W2AlC (P63/mmc), -0.75% biaxial strain in the (10-10) plane | GGA-PBEsol | density of states within about 0.2 eV of the Fermi level 0.595 states/eV per atom | energy relative to the unstrained cell 1.816 meV/atom | mean in-plane stress, positive in tension -3.224 GPa
LiNb3O8 (Cmcm), interstitial Li, in the growth that favours it most | r2SCAN with HSE06 band edges (remark: further charges may be stable) | formation energy with Fermi level in mid gap -1.23 eV
orthorhombic La3Ni3Ge2 (No. 63) | r²SCAN | states at the Fermi level per eV per atom of its element (La 5d) 0.58 | states at the Fermi level per eV per atom of its element (La 4f) 0.075 | states at the Fermi level per eV per atom of its element (Ni 3d) 0.51 | states at the Fermi level per eV per atom of its element (Ge 4s) 0.019 | states at the Fermi level per eV per atom of its element (Ge 4p) 0.46
orthorhombic HgZn2Te3 (No. 44), wavelength: 670, thickness: 2500, diameter: 30, bias: 5, gap: HSE06, bands: hse06 | AMSET (on HSE06's bands) | mobility of electrons in the photodiode 732.6 cm²/(V s) | mobility of holes in the photodiode 58.4 cm²/(V s)
CeYBr5 (P21/m) | HSE | calculated band gap 0.70 eV
LaFe2O5 (Pbam) | r2SCAN+U | formation energy -2.28 eV/atom
orthorhombic Bi2Co2O5 (No. 45) | r2SCAN+U+rVV10 | formation energy -1.27 eV/atom
monoclinic Zn2Sn2AsP3 (No. 5), hydrogen interstitial | HSE | transition level above valence band (+1/-1) 1.15 eV | transition level below conduction band (+1/-1) 0.24 eV